DFT results

r2SCAN with the coupling to phonons predicts that orthorhombic NiHoGe3 in Cmmm has a r2SCAN Sommerfeld coefficient of 4.05 mJ/(mol K²).
r2SCAN with the coupling to phonons gives Hf2S in P63/mmc a r2SCAN Sommerfeld coefficient of 3.56 mJ/(mol K²).
r2SCAN with the coupling to phonons predicts that Pt7Ga in Fm-3m has a r2SCAN Sommerfeld coefficient of 36.43 mJ/(mol K²).
r2SCAN with the coupling to phonons gives Zr2Mo2C3 in C2/m a r2SCAN Sommerfeld coefficient of 10.26 mJ/(mol K²).
r2SCAN with the coupling to phonons predicts that PmAl3 in P63/mmc has a r2SCAN Sommerfeld coefficient of 4.10 mJ/(mol K²).
r2SCAN with the coupling to phonons predicts that TiTa2C3 in P-3m1 has a r2SCAN Sommerfeld coefficient of 6.95 mJ/(mol K²).
r2SCAN with the coupling to phonons predicts that Pt3In7 in Im-3m has a r2SCAN Sommerfeld coefficient of 6.29 mJ/(mol K²).
r2SCAN with the coupling to phonons gives TaGe in P213 a r2SCAN Sommerfeld coefficient of 1.87 mJ/(mol K²).